DFT results

With PET-OMat-S (machine-learned potential), we obtain for trigonal BGaP2 (space group #156) a softest optical mode frequency at q = 0 (negative if unstable) of 123.4 cm-1.
With SevenNet-0 (machine-learned potential), we obtain for tetragonal AlCo2W (space group #123) a softest optical mode frequency at q = 0 (negative if unstable) of 108.6 cm-1.
Calculations on MgO (-1% biaxial strain parallel to (111)) with GGA-PBEsol yield a softest optical mode frequency at q = 0 (negative if unstable) of 407.8 cm-1.
With PET-OMat-S (machine-learned potential), we obtain for orthorhombic BGaInP3 (space group #44) a softest optical mode frequency at q = 0 (negative if unstable) of 71.08 cm-1.
Calculations on hexagonal Na3Sb (space group #194) with GGA-PBEsol yield a softest optical mode frequency at q = 0 (negative if unstable) of 45.09 cm-1.
Calculations on rock-salt SbSc (space group #225) (-0.5% biaxial strain parallel to (110)) with GGA-PBEsol yield a softest optical mode frequency at q = 0 (negative if unstable) of 221.0 cm-1, an EPC constant λ of 0.116 and an electron mean free path (EMFP) at 300 K of 25.70 nm.
Calculations on rhombohedral AlCNZr (space group #160) with GGA-PBEsol yield a softest optical mode frequency at q = 0 (negative if unstable) of 166.6 cm-1.
With PET-OMAD-S (machine-learned potential), we obtain for trigonal Al2GaN2P (space group #156) a softest optical mode frequency at q = 0 (negative if unstable) of 126.8 cm-1.
Experiment gives unstrained ZnSe (F-43m) a thermal conductivity of 18 W/(m K) (300 K, CVD material) and a thermal conductivity of 18 W/(m K) (polycrystal, CVD). Experiment gives unstrained ZnSe (cubic, F-43m) a thermal conductivity of 18 W/(m K) (single crystal). Calculations on zinc-blende ZnSe (space group F-43m) (-2% uniaxial strain along [001]) with GGA-PBEsol yield a softest optical mode frequency at q = 0 (negative if unstable) of 210.1 cm-1, a direction-averaged lattice contribution to the thermal conductivity at 300 K of 19.59 W/m-K, a basal-plane (⊥ c) lattice thermal conductivity at T = 300 K of 19.72 W/m-K, a c-axis κ_lat at 300 K of 19.34 W/m-K and an orientation-averaged phonon thermal conductivity at 300 K for isotopically pure material of 20.61 W/m-K.
Calculations on zinc-blende BeS (uniaxially strained by +1.5% along [111]) with PET-OMAD-S (machine-learned potential) yield a softest optical mode frequency at q = 0 (negative if unstable) of 557.8 cm-1.
With SevenNet-l3i5 (machine-learned potential), we obtain for InAuPdSn (space group P3m1) a softest optical mode frequency at q = 0 (negative if unstable) of 64.91 cm-1.
Calculations on tetragonal NWZr (space group #129) with GGA-PBEsol yield a softest optical mode frequency at q = 0 (negative if unstable) of 24.28 cm-1.